r2SCAN and HSE06 predicts that GdY3O6 (space group C2) has a longitudinal piezoelectric e constant maximised over direction of 0.04 C m⁻², a maximum longitudinal piezoelectric strain coefficient of 0.2 pC/N, a maximum shear piezoelectric coefficient d of 0.2 pC/N, an absolute value of the hydrostatic piezoelectric charge coefficient of 0.2 pC/N, an effective g33 along the optimum direction of 1.5 mV m/N and a maximum thickness-mode electromechanical coupling coefficient k_t² of 0.0 %.
DFT-r2SCAN gives silicon clathrate VIII a longitudinal piezoelectric e constant maximised over direction of 0.00 C m⁻², a maximum longitudinal piezoelectric strain coefficient of 0.0 pC/N, a maximum shear piezoelectric coefficient d of 0.0 pC/N, an absolute value of the hydrostatic piezoelectric charge coefficient of 0.0 pC/N, an effective g33 along the optimum direction of 0.2 mV m/N and a maximum thickness-mode electromechanical coupling coefficient k_t² of 0.0 %.
r2SCAN+U and HSE06 predicts that MnScInF6 (space group P312) has a longitudinal piezoelectric e constant maximised over direction of 0.17 C m⁻², a maximum longitudinal piezoelectric strain coefficient of 6.7 pC/N, a maximum shear piezoelectric coefficient d of 13.4 pC/N, an absolute value of the hydrostatic piezoelectric charge coefficient of 0.0 pC/N, an effective g33 along the optimum direction of 56.2 mV m/N and a maximum thickness-mode electromechanical coupling coefficient k_t² of 0.3 %.
DFT-r2SCAN predicts that Ca8PtN4 (space group F-43m) has a longitudinal piezoelectric e constant maximised over direction of 0.39 C m⁻², a maximum longitudinal piezoelectric strain coefficient of 11.2 pC/N, a maximum shear piezoelectric coefficient d of 19.4 pC/N, an absolute value of the hydrostatic piezoelectric charge coefficient of 0.0 pC/N, an effective g33 along the optimum direction of 63.4 mV m/N and a maximum thickness-mode electromechanical coupling coefficient k_t² of 1.2 %.
r2SCAN+rVV10 and r2SCAN predicts that CsTmSiS4 (space group P2_12_12_1) has a longitudinal piezoelectric e constant maximised over direction of 0.00 C m⁻², a maximum longitudinal piezoelectric strain coefficient of 0.4 pC/N, a maximum shear piezoelectric coefficient d of 3.5 pC/N, an absolute value of the hydrostatic piezoelectric charge coefficient of 0.0 pC/N, an effective g33 along the optimum direction of 5.1 mV m/N and a maximum thickness-mode electromechanical coupling coefficient k_t² of 0.0 %.
r2SCAN+rVV10 and r2SCAN predicts that ordered InTe0.5Se0.5 (space group P-6m2) has a longitudinal piezoelectric e constant maximised over direction of 0.02 C m⁻², a maximum longitudinal piezoelectric strain coefficient of 0.4 pC/N, a maximum shear piezoelectric coefficient d of 0.7 pC/N, an absolute value of the hydrostatic piezoelectric charge coefficient of 0.0 pC/N, an effective g33 along the optimum direction of 3.6 mV m/N and a maximum thickness-mode electromechanical coupling coefficient k_t² of 0.0 %.
DFT-r2SCAN predicts that Cs2CdV2O6Cl2 (space group Cm) has a longitudinal piezoelectric e constant maximised over direction of 0.68 C m⁻², a maximum longitudinal piezoelectric strain coefficient of 25.2 pC/N, a maximum shear piezoelectric coefficient d of 28.7 pC/N, an absolute value of the hydrostatic piezoelectric charge coefficient of 22.3 pC/N, an effective g33 along the optimum direction of 258 mV m/N and a maximum thickness-mode electromechanical coupling coefficient k_t² of 16.0 %.
DFT-r2SCAN predicts that alpha-quartz-type aluminum phosphate has a longitudinal piezoelectric e constant maximised over direction of 0.16 C m⁻², a maximum longitudinal piezoelectric strain coefficient of 3.1 pC/N, a maximum shear piezoelectric coefficient d of 6.3 pC/N, an absolute value of the hydrostatic piezoelectric charge coefficient of 0.0 pC/N, an effective g33 along the optimum direction of 76.7 mV m/N and a maximum thickness-mode electromechanical coupling coefficient k_t² of 1.0 %.